| Crystal | Space group | Theory | Result |
|---|---|---|---|
| Fe₂RuNi₂ | R3̄m, No. 166 | PBEsol | unit-cell volume (hexagonal axes, 15 atoms) 170.3 Å³; volume per atom 11.35 Å³ |
| TaAl₂ | P6₂22, No. 180 | PET-OMat-S (machine-learned potential) | unit cell volume (9 atoms) 151.3 Å³ |
| CdI2-type VCl₂ | - | revPBE+D3 | unit cell volume (Z = 1) 59.25 Å³ |
| rock-salt YbTe | - | HSE06+D3 | volume of the conventional unit cell (8 atoms) 243.2 Å³ |
| Np3HfZr2N6 | C2/m | r2SCAN | volume of the conventional unit cell (Z = 2) 320.9 Å³ |
| NbW₄V₅ | P4/mmm, No. 123 | PBEsol | conventional cell volume 143.7 Å³; number of formula units Z 1 |
| Be3CdS3Se | R3m | BEEF-vdW | volume of the conventional unit cell (hexagonal axes) 427.4 Å³; number of formula units Z 3; volume per atom 17.81 Å³ |
| ordered Si₀.₅Ge₀.₅ | R3̄m, No. 166 | PET-OMat-S (machine-learned potential) | unit-cell volume (hexagonal axes, 12 atoms) 263.4 Å³ |